Computed values

| formula | symmetry | method | result |
|---|---|---|---|
| Sc2CaS4 | No. 227 | DFT-PBE | unit-cell volume (Z = 8) 1350 Å³ |
| NpNiAsN | No. 129 | DFT-r2SCAN | unit cell volume (Z = 2) 124.1 Å³; volume per atom 15.51 Å³ |